Crystal; Symmetry; Method; Result
Ca4BiS2Cl; I4/mmm; HSE06; "unit cell volume (16 atoms) 427.0 Å³; volume per atom 26.69 Å³"
MgScGa6; P4/mmm; PBEsol; cell volume (8 atoms) 136.5 Å³
MgTi2Zn; P4mm; WC; conventional cell volume (4 atoms) 67.36 Å³
LuReB4; Cmmm; r²SCAN; "conventional cell volume 240.2 Å³; number of formula units Z 4"
KLiCu2Br4; I222; optB88-vdW; "unit cell volume 435.6 Å³; number of formula units Z 2"
ScPt5Sb; P4/mmm; r²SCAN; volume of the unit cell (7 atoms) 121.1 Å³
Hf2ZrTiSe8; P2; r2SCAN+D3(BJ); "conventional cell volume 292.9 Å³; number of atoms in the cell 12; volume per atom 24.41 Å³"
rutile IrO2; -; r2SCAN+D3(BJ)-ATM; conventional cell volume (6 atoms) 63.41 Å³